| formula | space group | theory | result |
|---|---|---|---|
| Ca2ZrHfO6 | Fm-3m | optB88-vdW | unit cell volume 552.9 Å³; number of formula units Z 4 |
| gamma-Ni₂SiO₄ | - | PET-OMat-S (machine-learned potential) | unit cell volume (56 atoms) 535.6 Å³ |
| InScNa₂Br₆ | R3 | GGA-PBEsol | unit cell volume (hexagonal axes, 30 atoms) 928.3 Å³ |
| K2SeS | P63mc | r²SCAN | unit cell volume 256.6 Å³; number of formula units Z 2 |